{"compound": "Au(111) (Fm-3m)/TiO2(101) (I41/amd) contact", "method": "r2SCAN+rVV10 with HSE06 band edges", "remark": "this method failed a lab check: a barrier's change between two metals on one substrate", "Ec − EF at the interface [eV]": 0.29, "EF − Ev at the interface [eV]": 3.30, "lab value": "Au on TiO2: Schottky barrier for electrons 1.1 eV (approximate)"}
{"compound": "Cd9Au2PtPd6(010) surface", "space_group": "Cmmm, No. 65", "method": "r2SCAN", "work function [eV]": 4.32}
{"compound": "PdSrBaO3", "space_group": "C2/m, No. 12", "method": "r2SCAN", "DOS effective mass md* of the conduction band [mₑ]": 1.9, "NC (300 K) [per cm³]": 6.4e+19, "energy distance from the lowest conduction band to the next [eV]": 0.07, "effective mass (holes) [mₑ]": 2.3, "valence-band density-of-states effective mass [mₑ]": 4.6, "VB effective density of states at 300 K [per cm³]": 2.5e+20}
{"compound": "WRh2O6(110) surface", "space_group": "P42/mnm, No. 136", "system": "top layer O (out of 3 O), then 2 O (out of 3 O) and Rh4W2O6", "method": "r2SCAN", "work function [eV]": 6.21}
{"compound": "CaLaCr2O6", "space_group": "Pmn21", "method": "r2SCAN+U", "formation energy relative to the convex hull [meV/atom]": 23, "D_calc [g/cc]": 5.64}
{"compound": "orthorhombic Sb2Se3", "system": "C_Sb, crystallographic site 4c, frac. coords. [0.36, 0.25, 0.96]", "method": "DD-RSH-CAM", "E(+1/0) - E_VBM [eV]": 0.97, "E_CBM - E(+1/0) [eV]": 0.41, "E(0/-1) - E_VBM [eV]": 1.30, "E_CBM - E(0/-1) [eV]": 0.09}
{"compound": "a-Te0.69Sb0.26Ge0.05", "method": "r2SCAN+rVV10", "remark": "a learned potential made the glass; this method failed its lab check; its conductivities tend to be low", "kAF (T = 600 K) [W/m-K]": 0.163}
{"compound": "LaIrPtP2", "space_group": "P4/nmm", "method": "r2SCAN", "shear modulus of elasticity [GPa]": 67.4, "Young's modulus (Y) [GPa]": 178, "lateral contraction ratio ν": 0.32, "D_calc [g/cc]": 11.1, "bulk modulus (K) [GPa]": 168, "A^U": 0.18}
{"compound": "RuCr2V", "space_group": "F-43m, No. 216", "method": "r2SCAN", "D(EF) [per eV per atom]": 0.87}
{"compound": "Sn3Co3As4", "space_group": "C2/c, No. 15", "method": "r2SCAN+rVV10", "formation energy [eV/atom]": -0.12}
{"compound": "RbLuSe2", "space_group": "R-3m", "method": "r2SCAN+rVV10", "ab-plane hole mass [mₑ]": 0.47, "hole eff. mass (c direction) [mₑ]": 3.6}
{"compound": "Pt2TiSe5Te", "space_group": "Cm, No. 8", "method": "r2SCAN+D3(BJ)", "lowest zone-center optical phonon frequency (negative if imaginary) [cm^-1]": 31.44}